Simulation summary

r2SCAN+U+rVV10 predicts that monoclinic CsV(C2O4)2·6H2O [C2/m] has a V magnetic moment of 1.52 μ_B.